DFT results

AlCuS4Sn (space group Imma) by r2SCAN meta-GGA → rms displacement u_rms of Cu along [100] at T = 298 K 0.110 Å, rms displacement of Cu along the b axis at 298 K 0.107 Å, u_rms,∥c(Cu, 298 K) 0.108 Å, rms displacement u_rms of Al along [100] at T = 298 K 0.084 Å, rms displacement of Al along the b axis at 298 K 0.092 Å, u_rms,∥c(Al, 298 K) 0.087 Å
CaHPO4·2H2O (space group Cc) by r²SCAN+rVV10 → rms displacement u_rms of Ca along [100] at T = 298 K 0.089 Å, rms displacement of Ca along the b axis at 298 K 0.096 Å, u_rms,∥c(Ca, 298 K) 0.091 Å, rms displacement u_rms of H along [100] at T = 298 K 0.187 Å, rms displacement of H along the b axis at 298 K 0.156 Å, u_rms,∥c(H, 298 K) 0.181 Å
Fe2MnSn3 (space group Cmmm) by r2SCAN meta-GGA → rms displacement u_rms of Mn along [100] at T = 298 K 0.069 Å, rms displacement of Mn along the b axis at 298 K 0.074 Å, u_rms,∥c(Mn, 298 K) 0.081 Å, rms displacement u_rms of Fe along [100] at T = 298 K 0.079 Å, rms displacement of Fe along the b axis at 298 K 0.072 Å, u_rms,∥c(Fe, 298 K) 0.075 Å
3R-tungsten disulfide (space group R3m) by r²SCAN+rVV10 → u_rms,∥c(W, 298 K) 0.076 Å, W RMS displacement ⊥ c at 298 K 0.055 Å, u_rms,∥c(S, 298 K) 0.080 Å, S RMS displacement ⊥ c at 298 K 0.069 Å
LiAsF6·H2O (space group Imma) by r2SCAN meta-GGA → rms displacement u_rms of As along [100] at T = 298 K 0.111 Å, rms displacement of As along the b axis at 298 K 0.103 Å, u_rms,∥c(As, 298 K) 0.110 Å, rms displacement u_rms of O along [100] at T = 298 K 0.124 Å, rms displacement of O along the b axis at 298 K 0.130 Å, u_rms,∥c(O, 298 K) 0.147 Å
AgCd2InS4 (space group Cm) by r²SCAN+rVV10 → rms displacement u_rms of In along [100] at T = 298 K 0.128 Å, rms displacement of In along the b axis at 298 K 0.127 Å, u_rms,∥c(In, 298 K) 0.147 Å, rms displacement u_rms of S along [100] at T = 298 K 0.145 Å, rms displacement of S along the b axis at 298 K 0.140 Å, u_rms,∥c(S, 298 K) 0.145 Å
K2MnO4 (potassium manganate) (space group Pnma) by r²SCAN+U → rms displacement u_rms of K along [100] at T = 298 K 0.128 Å, rms displacement of K along the b axis at 298 K 0.153 Å, u_rms,∥c(K, 298 K) 0.153 Å, rms displacement u_rms of Mn along [100] at T = 298 K 0.104 Å, rms displacement of Mn along the b axis at 298 K 0.116 Å, u_rms,∥c(Mn, 298 K) 0.111 Å
GaGeMn (space group P4/nmm) by r2SCAN meta-GGA → u_rms,∥c(Mn, 298 K) 0.086 Å, Mn RMS displacement ⊥ c at 298 K 0.089 Å, u_rms,∥c(Ga, 298 K) 0.081 Å, Ga RMS displacement ⊥ c at 298 K 0.106 Å, u_rms,∥c(Ge, 298 K) 0.078 Å, Ge RMS displacement ⊥ c at 298 K 0.093 Å
CuKS3Zr (space group Cmcm) by r2SCAN meta-GGA → rms displacement u_rms of K along [100] at T = 298 K 0.123 Å, rms displacement of K along the b axis at 298 K 0.127 Å, u_rms,∥c(K, 298 K) 0.181 Å, rms displacement u_rms of Cu along [100] at T = 298 K 0.117 Å, rms displacement of Cu along the b axis at 298 K 0.119 Å, u_rms,∥c(Cu, 298 K) 0.098 Å
BiIn3O8Sr2 (space group R3m) by r2SCAN meta-GGA → u_rms,∥c(O, 298 K) 0.103 Å, O RMS displacement ⊥ c at 298 K 0.092 Å
B4CoSc (space group Pbam) by r2SCAN meta-GGA → rms displacement u_rms of Sc along [100] at T = 298 K 0.060 Å, rms displacement of Sc along the b axis at 298 K 0.060 Å, u_rms,∥c(Sc, 298 K) 0.055 Å, rms displacement u_rms of Co along [100] at T = 298 K 0.052 Å, rms displacement of Co along the b axis at 298 K 0.051 Å, u_rms,∥c(Co, 298 K) 0.051 Å
Al2O9Sr3Ti (space group P-3m1) by r2SCAN meta-GGA → u_rms,∥c(O, 298 K) 0.077 Å, O RMS displacement ⊥ c at 298 K 0.077 Å
CdMoTeO6 (cadmium telluromolybdate) (space group P-421m) by r²SCAN+rVV10 → u_rms,∥c(O, 298 K) 0.126 Å, O RMS displacement ⊥ c at 298 K 0.115 Å
delafossite CuEuO2 by r2SCAN meta-GGA → u_rms,∥c(Eu, 298 K) 0.107 Å, Eu RMS displacement ⊥ c at 298 K 0.073 Å, u_rms,∥c(Cu, 298 K) 0.084 Å, Cu RMS displacement ⊥ c at 298 K 0.134 Å, u_rms,∥c(O, 298 K) 0.089 Å, O RMS displacement ⊥ c at 298 K 0.098 Å
β-La2WO6 (space group P212121) by r2SCAN meta-GGA → rms displacement u_rms of O along [100] at T = 298 K 0.093 Å, rms displacement of O along the b axis at 298 K 0.107 Å, u_rms,∥c(O, 298 K) 0.090 Å
BaCaMnTe3 (space group Pnma) by r²SCAN+rVV10 → rms displacement u_rms of Mn along [100] at T = 298 K 0.118 Å, rms displacement of Mn along the b axis at 298 K 0.119 Å, u_rms,∥c(Mn, 298 K) 0.122 Å, rms displacement u_rms of Te along [100] at T = 298 K 0.115 Å, rms displacement of Te along the b axis at 298 K 0.129 Å, u_rms,∥c(Te, 298 K) 0.120 Å